Calculated properties

At the derived from a search for surface states (r2SCAN) level, Sr2Al(PO4)(OH)4 (I-4) shows a semi-local surface gap normalised to the bulk value, Eg,surf/Eg,bulk of 85 %.

At the derived from a search for surface states (r2SCAN+rVV10) level, Al4GaSb5 (Imm2, #44) (remark: may differ on a face or cut of like energy) shows a semi-local surface gap normalised to the bulk value, Eg,surf/Eg,bulk of 62 %.